- orthorhombic GdThIr2H4 (Amm2): r²SCAN (remark: the magnetic order is undecided) net magnetic moment 0.00 μB per formula unit
- rhombohedral FeAl3O6 (R32): r2SCAN+U net magnetic moment 0.00 μB per formula unit